First-principles data

compound; space group; functional; result
CsRbTlCl5; Imm2, No. 44; PBEsol; "unit cell volume (16 atoms) 553.3 Å³; volume per atom 34.58 Å³"
Ag3TeSe3F; R3m; r2SCAN; "unit cell volume (hexagonal axes) 641.3 Å³; number of atoms in the cell 24"
SmTlPb2; P4/mmm, No. 123; r2SCAN; "unit cell volume 113.9 Å³; number of atoms in the cell 4"
nitrogen(IV) oxide; P-1, No. 2; r2SCAN+D4; cell volume V (6 atoms) 77.52 Å³
In7SbSe20; Cm, No. 8; r2SCAN+rVV10; "conventional cell volume 1573 Å³; number of formula units Z 2"
BaMoCoP2; I-4m2, No. 119; r2SCAN; "conventional cell volume (10 atoms) 198.8 Å³; volume per atom 19.88 Å³"
hafnium germanate; Cm, No. 8; r2SCAN; "unit-cell volume 304.7 Å³; number of atoms in the cell 24; volume per atom 12.70 Å³"
Li2PdH4; Cmce, No. 64; r2SCAN; volume of the conventional unit cell (Z = 8) 539.3 Å³
Ag3HF2; P-3m1, No. 164; rev-vdW-DF2; unit cell volume (6 atoms) 78.87 Å³
SrPt; Cmcm, No. 63; r2SCAN; "unit cell volume 211.4 Å³; number of atoms in the cell 8"
NaInSiO3; Cc, No. 9; r2SCAN; "cell volume V 353.3 Å³; number of atoms in the cell 24"
RbIrSe2; R3m; PBEsol; "conventional cell volume (hexagonal axes) 284.3 Å³; number of atoms in the cell 12; volume per atom 23.69 Å³"
Cd2BaP2; I4/mmm, No. 139; SCAN+rVV10; "cell volume (10 atoms) 245.0 Å³; volume per atom 24.50 Å³"
Cu3ScS3; P-31m, No. 162; HSE06; "conventional cell volume (14 atoms) 230.7 Å³; volume per atom 16.48 Å³"
BaNiSn2Ge; I4mm, No. 107; MACE-MPA-0 (machine-learned potential); volume of the unit cell (Z = 2) 245.8 Å³
Mg2Nb2O7; C2/m; r2SCAN; "cell volume 296.8 Å³; number of formula units Z 2"
Cd3Ta6O11; P-3m1, No. 164; r2SCAN+rVV10; "conventional cell volume (Z = 1) 256.4 Å³; volume per atom 12.82 Å³"
cobalt phosphosulphide; Pca2_1, No. 29; WC; "conventional cell volume (12 atoms) 154.2 Å³; volume per atom 12.85 Å³"
Pb3Si13; R3m; PET-OMAD-S (machine-learned potential); volume of the unit cell (hexagonal axes, Z = 3) 1111 Å³
BaSrCdAs2; Cmc2_1, No. 36; r2SCAN; "unit-cell volume (Z = 4) 612.7 Å³; volume per atom 30.64 Å³"
CdAl4O7; C2/c, No. 15; PBEsol; "unit cell volume 587.6 Å³; number of atoms in the cell 48; volume per atom 12.24 Å³"
wurtzite cadmium(II) telluride; -; PET-MAD-S 1.6 (machine-learned potential); "cell volume V (Z = 2) 140.9 Å³; volume per atom 35.23 Å³"
ordered In0.25Al0.75As; Pmm2, No. 25; HSE06; "unit cell volume 193.4 Å³; number of atoms in the cell 8"
K2MgZrSe3S; Pm, No. 6; PET-OMat-S (machine-learned potential); volume of the unit cell (Z = 1) 207.8 Å³